Computed values

r2SCAN with HSE06 band edges gives gallium on the indium site in ordered In1.5Ga0.5O3 (space group #148) a zero-phonon line for electron capture in charge state +1 of 2.28 eV, a lattice reorganization energy λ (e⁻ capture, initial q = +1) of 1.06 eV, a mean phonon energy E_ph for capture of an electron by the +1 charge state of 45 meV, a lower-bound estimate of the Huang–Rhys parameter S for electron trapping in charge state +1 of 23.8, a classical nonradiative multiphonon (NMP) barrier for electron capture in charge state +1 of 0.35 eV and a free-to-bound emission peak (radiative electron capture, initial q = +1) of 1.22 eV.

r2SCAN+rVV10 with HSE06 band edges gives a tin interstitial in orthorhombic SnS (space group #62) a zero-phonon line for electron capture in charge state +1 of 0.61 eV, a lattice reorganization energy λ (e⁻ capture, initial q = +1) of 0.39 eV, a mean phonon energy E_ph for capture of an electron by the +1 charge state of 14 meV, a lower-bound estimate of the Huang–Rhys parameter S for electron trapping in charge state +1 of 27.6 and a classical nonradiative multiphonon (NMP) barrier for electron capture in charge state +1 of 0.03 eV.

PET-MAD-S 1.6 (machine-learned potential) predicts that Rb2ThSnS4 (space group P2/m) has a formation enthalpy of -1.59 eV/atom.

HSE06 gives S vacancy in BaCu6Ge2S8 (space group Pbcm) (site 4d at 0.42 0.77 0.25) (remark: further charges may be stable) a transition level ε(0/2-) measured from the VBM of 1.86 eV and a transition level ε(0/2-) measured down from the CBM of 0.23 eV.

As measured, MnS2 (pyrite, Pa-3) has an ordered moment of 5 μB (for Mn). r2SCAN+rVV10 predicts that MnS2 (space group #12) has a maximum sphere-projected spin moment of 2.92 μB.

r2SCAN+rVV10 with HSE06 band edges predicts that the MgSe2(100)/BiCuS2(001) interface has a valence-band edge of the film above that of the substrate of -0.185 eV and a conduction-band edge of the film above that of the substrate of 1.28 eV.

r2SCAN+rVV10 predicts that the (100) surface of Ag2Te3S (space group Cc) (ending in 0.5 Ag (out of AgTe) over Te2S) has a workfunction of 5.20 eV.

r2SCAN+rVV10 gives Sn2P2O7 (space group #15) a tin 5s occupation number per atom of 1.6, a Sn 5s-band center vs. VBM (occupied states) of -4.28 eV, a tin 5p occupation number per atom of 1.2, a Sn 5p-band center vs. VBM (occupied states) of -4.37 eV, a phosphorus 3p occupation number per atom of 1.1 and a P 3p-band center vs. VBM (occupied states) of -6.91 eV.

r2SCAN predicts that PdIn6Ga2O8 (space group #225) has a linear pressure coefficient of E_g of 26.2 meV/GPa, a theoretical V(dE_g/dV) of -3.64 eV, a theoretical volume deformation potential of the minimum direct band gap of -3.45 eV and a hydrostatic bulk modulus of 139 GPa.

r2SCAN+rVV10 predicts that K2Cu2PdCl6 (space group C2/m) has a volume per atom of 23.6 A^3/atom.

r2SCAN predicts that TlCu2S2 (space group #139) has an orbital-resolved DOS at E_F for Tl 6s (eV⁻¹ per Tl atom) of 0.068, an orbital-resolved DOS at E_F for Tl 6p (eV⁻¹ per Tl atom) of 0.058, an orbital-resolved DOS at E_F for Cu 3d (eV⁻¹ per Cu atom) of 0.50 and an orbital-resolved DOS at E_F for S 3p (eV⁻¹ per S atom) of 0.68.

AFQMC predicts that Li2SiO3 (space group Cmc21) (on the r2SCAN structure) has a cohesive energy E_coh of 5.50 eV/atom.

r2SCAN+rVV10 gives C26H34O8 (space group P1) a theoretical electronic band gap of 3.14 eV.

HSE12s gives ScZnAlO4 (space group R3m) a theoretical E_g^dir of 5.523 eV.

In the lab, BaO2 (I4/mmm) shows a formation enthalpy of -151.9 kcal/mol, or -2.196 eV/atom (single crystal, 298 K). OFR2 gives tetragonal BaO2 (space group #139) a formation enthalpy of -2.07 eV/atom.

PBEsol gives Ti3HgCd (space group #107) a mass density of 8.56 g/cm³, a decomposition energy (negative if stable) of 54 meV/atom and a D(E_F) of 0.78 per eV per atom.

r2SCAN+D3(BJ) predicts that a neutral hydrogen interstitial defect in CaOBr (space group #12) (24-atom cell) has a total spin moment per cell of 0.982 μB and a largest single-site spin moment (m_max) of 0.081 μB.

HSE06 predicts that AuVS2 (space group #166) has a formation enthalpy of -0.68 eV/atom.

r2SCAN with spin–orbit coupling predicts that hole transport in MgTa2N4 (space group #63) (remark: The undoped crystal's own electrons and holes change the coefficient by 10 μV/K or more up to 10¹⁸ per cm³ at 900 K, and the second set's often at heavier doping and lower temperature too. Those values hang on the gap, and on giving electrons and holes the same relaxation time. r2SCAN usually makes a gap too narrow. HSE06 gives these bands a gap of 1.29 eV) has a thermopower at room temperature for a doping level of 1e+18 cm⁻³ of 392 μV/K, a thermopower at room temperature for a doping level of 1e+19 cm⁻³ of 204 μV/K, a thermopower at room temperature for a doping level of 1e+20 cm⁻³ of 72 μV/K and a thermopower at room temperature for a doping level of 1e+21 cm⁻³ of 64 μV/K.

r2SCAN predicts that Sc4MgPd5 (space group #123) has a volume per atom of 17.5 A^3/atom.

r2SCAN predicts that Pd2Pt4Cu3 (space group #156) has a volume per atom of 14.3 A^3/atom.

r2SCAN shifted to the HSE06 gap predicts that NaGdHgF6 (space group #143) has a refractive index perpendicular to the c axis at 589 nm of 1.64 and an index of refraction for c-polarized light (589 nm) of 1.65.

r2SCAN predicts that PtF4 (space group #43) (at 600 K) has a single-grain lattice thermal conductivity κ_l (a axis, 100 nm grain) of 1.6 W/m-K, an intragranular κ_lat along the b axis (grain size 100 nm) of 2.1 W/m-K and a lattice thermal conductivity κ_L of an individual 100 nm crystallite along the c axis of 1.0 W/m-K.

r2SCAN gives ZrRuSi on a BAs(001) substrate an interface energy E_int of 0.83 J/m².

BEEF-vdW predicts that Al2SeS (space group P3m1) (on the lattice of Ga2SeS) (remark: without LO-TO splitting) has an ω_max(Γ) of 458 cm⁻¹.

r2SCAN+rVV10 shifted to the HSE06 gap predicts that Tl2Hg3S4 (space group #15) has a theoretical absorption edge offset above E_g of 0.14 eV, a direct absorption edge (α = 10 μm⁻¹) of 2.72 eV, an α_direct at λ = 589 nm of 0.00 per μm and a theoretical maximum power conversion efficiency of a 0.5 μm thick solar cell from direct absorption of 12.7 %.

r2SCAN predicts that BaLa2H8 (space group #71) has a theoretical electronic band gap of 1.91 eV.

r2SCAN gives CrHf2N4 (space group Pbam) a maximum magnetic moment on an individual atom of 1.92 μB, a magnetisation μ_0M of 0.31 T, an abs((N_↑ − N_↓)/(N_↑ + N_↓)) at E_F of 100 % and an energetic preference for ferromagnetism over the lowest-lying alternative ordering of 80 meV per magnetic atom.

r2SCAN gives Sr3SiO5 (space group #130) a hole effective mass in the ab plane of 1.6 m_e and a hole mass parallel to the c-axis of 10 m_e.

r2SCAN predicts that LuCoC2 (space group #38) has an absolute value of the nuclear quadrupole coupling constant of cobalt of 77.3 MHz, a highest nuclear quadrupole resonance frequency of cobalt of 16.5 MHz, a carbon electric field gradient (V_zz) of -2.62 ×10²¹ V/m² and a η_Q(C) of 0.89.

r2SCAN predicts that YbMn2Ge2 (space group #139) has a λ at the reflectance dip of 410 nm and a reflectance at the local minimum of the reflection spectrum of 42 %.

PBEsol+DMFT gives BiVF6 (space group #148) (on the lattice of BiCrF6) a largest persistent d-electron local moment in the paramagnet of 1.965 μB and a highest instantaneous on-site magnetic moment of the d electrons of 2.079 μB.